Simulation summary

r2SCAN run on Sc3In3AlN7 (space group R3m) (remark: without LO-TO splitting) finished: highest Γ-point phonon frequency = 665 1/cm
r2SCAN run on YSc2In3N6 (space group P3m1, #156) (remark: without LO-TO splitting) finished: highest Γ-point phonon frequency = 622 1/cm
r2SCAN run on Na2HfSO6 (space group R-3, #148) (remark: without LO-TO splitting) finished: highest Γ-point phonon frequency = 923 1/cm
r2SCAN run on Ca5Ge3H (space group I4/mcm, #140) (remark: without LO-TO splitting) finished: highest Γ-point phonon frequency = 894 1/cm